KGaGe (No. 187) was studied in r2SCAN + SOC, where its spin splitting of the valence band equals 0.00 meV and its CB spin splitting equals 8 meV. Within r2SCAN + SOC, Rb2TlAsF6 (R3) is found to have a spin splitting of the valence band of 5 meV, a linear-in-k valence-band spin-splitting parameter of 0.14 eV Å, a CB spin splitting of 33 meV and a spin-splitting coefficient α_CB of 0.36 eV Å. HgAlF5 (Immm) was studied in r2SCAN + SOC, where its spin splitting of the valence band equals 0.00 meV, its linear-in-k valence-band spin-splitting parameter equals 0.00 eV Å, its CB spin splitting equals 0.00 meV and its spin-splitting coefficient α_CB equals 0.00 eV Å. Within r2SCAN + SOC, Rb2CuBr7 (I4/mmm) is found to have a spin splitting of the valence band of 0.00 meV, a linear-in-k valence-band spin-splitting parameter of 0.00 eV Å, a CB spin splitting of 0.00 meV and a spin-splitting coefficient α_CB of 0.00 eV Å.